* cubic Ti₃Re [Fm-3m]: DFT-r2SCAN unit-cell volume 255.5 Å³, number of atoms in the cell 16